Computed values

[DFT (r2SCAN)] monoclinic RaPtSi (P2_1/c): total magnetic moment = 0.00 μB per formula unit